Calculated properties

Task: estimate the r²SCAN result for NaAl(CO3)(OH)2 (sodium aluminum hydroxycarbonate) (Imma).
Answer: O 2p orbital occupancy per atom 5.0 and mean energy of the filled oxygen 2p states measured from the valence band edge -3.05 eV

Task: estimate the r2SCAN+U+rVV10 result for high-temperature monoclinic chromic iodide (at 300 K).
Answer: 3rd-order/2nd-order force ratio in percent for thermal displacements with classical statistics 18, percentage share of four-phonon interactions in the scattering of heat-conducting phonons 8 and percentage contribution of tunneling to thermal conductivity 2

Task: estimate the r²SCAN result for Mn2Co3Al (P-3m1).
Answer: ρ 7.63 g cm⁻³, energy relative to competing phases 38 meV/atom, cohesion energy 4.31 eV atom⁻¹ and DOS at EF 0.82 per eV per atom

Task: estimate the r²SCAN result for Cu4Zn3Al2 (P-3m1).
Answer: E_form -0.14 eV atom⁻¹

Task: estimate the r2SCAN+rVV10 shifted to the HSE06 gap result for Ba2Mg2As2O (P63/mmc).
Answer: long-wavelength refractive index 2.64, high-frequency relative permittivity 6.97, optical constant n at 589 nm 3.06, long-wavelength Δn 0.250, birefringence value (Δn) at λ = 589 nm 0.463 and E_onset (direct absorption, α = 1/μm) 2.28 eV

Task: estimate the r²SCAN result for La2Co2In2C (C2/m) (remark: The state that began with all its spins parallel has lost its moments, and lies 5.2 meV per spin above this order in r2SCAN, which is far less than parallel spins do in the model. So its spins don't follow the model, and none of these values can be relied on).
Answer: Néel transition temperature 61 K, magnon bandwidth 165 meV and maximum magnon velocity 71 km s⁻¹

Q: What does r2SCAN+U give for Ba2Fe3O8 (P-1)?
A: The second-order elastic constant C11 is 169 GPa, the second-order elastic constant C12 is 89.3 GPa, the second-order elastic constant C13 is 56.6 GPa, the second-order elastic constant C22 is 147 GPa, the second-order elastic constant C23 is 59.8 GPa and the second-order elastic constant C33 is 129 GPa.

Q: What does PBE0@PBE give for the (001) surface of Ba2HfO4 (I4/mmm) (20.0 Å film)?
A: The CBM depth below vacuum is 0.55 eV.

Task: estimate the HISS result for Fe6AlGe (P-6m2) (spins alternating (0001) planes) (remark: doubtful: it includes the strain energy of another functional's geometry).
Answer: energy difference E − E(FM start) 311.1 meV per Fe atom

Task: estimate the r²SCAN result for the (131) surface of Ca3Au2Bi2 (Cmmm).
Answer: work function 3.53 eV

Task: estimate the PET-OMat-S (machine-learned potential) result for CaAuSb (P63mc) (-1.2% uniaxial strain along [1-100]).
Answer: strain energy per atom 0.918 meV/atom and axial stress under uniaxial loading (tensile positive) -0.956 GPa

Q: What does PBEsol give for MgCdSSe (P3m1) (at 1 GPa) (remark: without LO-TO splitting)?
A: The maximum zone-center phonon frequency (no LO-TO splitting) is 331 cm-1.

Task: estimate the optB86b-vdW result for FePt4 (C2/m).
Answer: average DOS within approximately ±0.4 eV of the Fermi level 1.123 states/eV per atom, spin polarization around the Fermi energy -3.11 % and max. atomic spin moment ms 2.870 μB

Q: What does r2SCAN with HSE06 band edges give for Li at the Sr position in beta-distrontium silicate (site 4e at 0.31 0.16 0.08) (remark: further charges may be stable)?
A: The unpaired electron count at charge 0 is 1 and the unpaired electron count at charge -1 is 0.00.

Task: estimate the r2SCAN+rVV10 result for the HfSe2/HfSSe vdW heterojunction.
Answer: areal binding energy 13.9 meV/Å^2, interlayer distance 3.44 angstrom and interface dipole potential step 0.00335 eV

Task: estimate the r²SCAN result for RaTl (Cmcm).
Answer: ρ 7.93 g cm⁻³, energy relative to competing phases 12 meV/atom, cohesion energy 2.19 eV atom⁻¹ and DOS at EF 0.17 per eV per atom